Q: What does CCSD(T) on pairs of molecules (with Hartree-Fock, MP2 and D4 for the rest) give for carbon dioxide (Pa-3)?
A: The lattice energy by CCSD(T) is 28.8 kJ/mol.